Calculated properties

With r2SCAN+rVV10, we obtain for Cr₃HfC₂N₂ in C2/m (remark: doubtful: it includes the strain energy of another functional's geometry) a formation enthalpy of -0.4 eV per atom.
Calculations on Mn₃C₂ in R-3c with DFT (r2SCAN) yield a L* value of 78, an a* coordinate in CIELAB color space of 0.00, a color parameter b* of 2 and a colour coordinate C* (CIELAB) of 2.
With DFT (r2SCAN), we obtain for Cu₄Mg₂Ca₃ in C2/m a C46 of -0.6 GPa.
Calculations on RhCrGaO₆ in P4₂nm with DFT (r2SCAN) yield a volume per atom of 10 Å³/atom.
Calculations on C₁₄H₈N₆O₂ in P2₁/c with r2SCAN+rVV10 yield a volume per atom of 10 Å³/atom.
With DFT (r2SCAN), we obtain for Re₃Ba₅O₁₅Br in P6₃cm (remark: signs depend on the cell's orientation) a piezoelectric polarisation per unit strain, e15 of -0.24 C/m², a piezoelectric polarisation per unit strain, e31 of 0.05 C/m² and a piezoelectric polarisation per unit strain, e33 of -0.47 C/m².
Calculations on RbYS₂O₈ in P-3 with r2SCAN shifted to the HSE06 gap yield a static index of refraction (electronic only) of 1.55, a clamped-ion dielectric permittivity ε(∞) of 2.40, a 589 nm refractive index of 1.56, a long-wavelength birefringence of 0.018, a 589 nm birefringence of 0.018 and an Abbe coefficient of 72.
With DFT (r2SCAN), we obtain for SrSiN₂ in C2/c a formation enthalpy of -1.4 eV per atom.
With r2SCAN+U, we obtain for VUO₅ in Pbcm (temperature: 600 K) a median phonon MFP for thermal transport of 12 nm, a median group velocity of heat-carrying phonons of 2.9 km/s and a median lifetime of the phonons responsible for heat conduction of 2.6 ps.
With DFT (r2SCAN), we obtain for La2SnS5 in Pbam (at 300 K) a κ-weighted median phonon group velocity for transport along the least conductive direction of 1.5 km/s and a median lifetime of heat-carrying phonons along the direction of lowest thermal conductivity of 5.8 ps.
Calculations on a Hg self-interstitial (Hgᵢ) in BeHg₂Te₃ in Cmc2₁ with hybrid DFT (HSE06) yield a (+/2+) double donor level above the valence band of 0.35 eV, a (+/2+) double donor level below the conduction band of 0.87 eV, a (0/+) donor level above the valence band of 0.53 eV and a (0/+) donor level below the conduction band of 0.69 eV.
Calculations on GaBN₂ in P3m1 (ε_biax = -1% in the (0001) plane) with DFT (PBEsol) yield an εs of 10.
With DFT (r2SCAN), we obtain for Mg6FeGa2 in P-62m an intraband plasma frequency of 4.14 eV, an rms Fermi velocity ⟨v_F²⟩^(1/2) of 5.74 ×10⁵ m/s, a product of resistivity and mean free path of 18.4 ×10⁻¹⁶ Ω m², a lowest free-carrier plasma energy of 3.63 eV, a maximum plasma frequency of 5.01 eV and a product of resistivity and electron mean free path along the most favourable axis of 13.8 ×10⁻¹⁶ Ω m².
Calculations on silver gallium ditelluride in R3m with r2SCAN+rVV10 yield an avg. Bader vol. (Ag) of 24.5 Å³, an avg. Bader vol. (Ga) of 20.0 Å³ and an avg. Bader vol. (Te) of 39.3 Å³.
Calculations on BiTeS in C2/m (ε_biax = +2% in the (001) plane) with DFT (PBEsol) yield a strain energy per atom of 3.831 meV atom⁻¹ and an avg. in-plane stress (+ = tension) of 0.967 GPa.
With r2SCAN+rVV10, we obtain for ErBa₂Cl₇(102) surface in P2₁/c (terminated by 2 Cl over Cl) a specific surface energy of 0.3 J m⁻².